DFT results

hexagonal MgAg₂Zn₃ (P6/mmm)
functional: PET-OMAD-S (machine-learned potential)
cell volume V: 99.98 Å³
number of atoms in the cell: 6

NbTaAl (Imma)
functional: HSEsol
cell volume V: 206.2 Å³
number of formula units Z: 4